Q: What does MACE-MPA-0 (machine-learned potential) give for Be5 S1 Te4 (No. 44)?
A: The unit-cell volume is 425.2 Å³ and the number of atoms in the cell is 20.

Task: estimate the DFT-r2SCAN result for Cs8Cd7In8MoF48 (Cm).
Answer: volume of the conventional unit cell (Z = 2) 2604 Å³

Task: estimate the DFT-HSE06 result for La1 O12 P2 S1 Ta1 (No. 9).
Answer: volume of the conventional unit cell 1077 Å³ and number of atoms in the cell 68

Q: What does DFT-PBE give for Hf2 Mn2 Si5 Ti2 (No. 72)?
A: The unit cell volume is 657.8 Å³, the number of atoms in the cell is 44 and the volume per atom is 14.95 Å³.

Q: What does SevenNet-0 (machine-learned potential) give for Pb4 Pd3 (No. 12)?
A: The cell volume V is 335.6 Å³ and the number of formula units Z is 2.

Task: estimate the DFT-PBEsol result for Si4 Sn1 (No. 166).
Answer: unit cell volume (hexagonal axes) 678.8 Å³ and number of formula units Z 6

Q: What does DFT-PBEsol give for La3 O1 Ti1 (No. 221)?
A: The cell volume is 122.7 Å³, the number of atoms in the cell is 5 and the volume per atom is 24.53 Å³.

Q: What does r2SCAN+D3(BJ) give for C6H16O14 (No. 2)?
A: The cell volume V (36 atoms) is 260.5 Å³.

Q: What does DFT-HSE06 give for Ba2 H6 Mg1 (No. 164)?
A: The unit-cell volume (9 atoms) is 126.1 Å³.

Task: estimate the r2SCAN+D3(BJ)-ATM result for vacancy-ordered double perovskite cesium tellurium iodide.
Answer: cell volume (Z = 4) 1629 Å³

Q: What does DFT-r2SCAN give for Ag2P2O7 (C2/m)?
A: The volume of the conventional unit cell (Z = 2) is 278.5 Å³.

Task: estimate the DFT-HSE06 result for Sc2 Zn2 Zr3 (No. 160).
Answer: volume of the unit cell (hexagonal axes, Z = 3) 438.4 Å³

Q: What does rVV10 give for BAs (boron arsenide) (No. 42)?
A: The cell volume V (Z = 4) is 155.8 Å³ and the volume per atom is 19.47 Å³.

Task: estimate the r2SCAN+rVV10 result for 3R-molybdenum ditelluride.
Answer: volume of the conventional unit cell (hexagonal axes, 9 atoms) 233.3 Å³

Task: estimate the AM05 result for B2 cesium chloride.
Answer: volume of the unit cell 71.61 Å³ and number of formula units Z 1

Task: estimate the rigid-ion Morse (force field) result for cubic calcium metasilicate perovskite (No. 221).
Answer: cell volume V 48.31 Å³, number of atoms in the cell 5 and volume per atom 9.662 Å³

Q: What does MACE-MPA-0 (machine-learned potential) give for C1 N2 Nb1 Ti2 (No. 164)?
A: The volume of the conventional unit cell is 60.87 Å³, the number of atoms in the cell is 6 and the volume per atom is 10.14 Å³.

Q: What does GFN1-xTB (tight binding) give for Sn2Si3Ge5 (R3m)?
A: The unit cell volume (hexagonal axes) is 746.9 Å³, the number of formula units Z is 3 and the volume per atom is 24.90 Å³.

Q: What does DFT-r2SCAN give for CaAl2S4 (calcium thioaluminate) (No. 97)?
A: The unit cell volume is 308.3 Å³ and the number of formula units Z is 2.

Task: estimate the DFT-PBE result for Hf1 O8 Si2 Zr1 (No. 21).
Answer: volume of the conventional unit cell 278.9 Å³ and number of formula units Z 2

Q: What does PET-OMat-S (machine-learned potential) give for Cr2NiZn (P4/mmm)?
A: The volume of the unit cell (4 atoms) is 47.27 Å³.

Q: What does MACE-MPA-0 (machine-learned potential) give for Ga1 O3 Sc1 (No. 156)?
A: The cell volume V (Z = 1) is 58.60 Å³ and the volume per atom is 11.72 Å³.

Task: estimate the PET-MAD-S 1.6 (machine-learned potential) result for Al1 Ga1 N4 Sc2 (No. 160).
Answer: unit cell volume (hexagonal axes) 240.7 Å³, number of atoms in the cell 24 and volume per atom 10.03 Å³

Q: What does DFT-PBE give for ZnTe (zinc telluride) (No. 194)?
A: The unit-cell volume (Z = 2) is 95.98 Å³.